Simulation summary

| formula | symmetry | functional | remark | calculated Eg^G₀W₀ [eV] | experiment |
|---|---|---|---|---|---|
| rhombohedral Mg3MoO6 | R3 | G0W0 from r2SCAN | - | 4.40 | - |
| rhombohedral KDyS2 | R-3m | G0W0 from r2SCAN | 4f levels left out | 4.04 | - |
| Zn2SiO4-III | - | G0W0 from r2SCAN | - | 5.84 | Zn2SiO4 (willemite, R-3): band gap = 5.4 eV |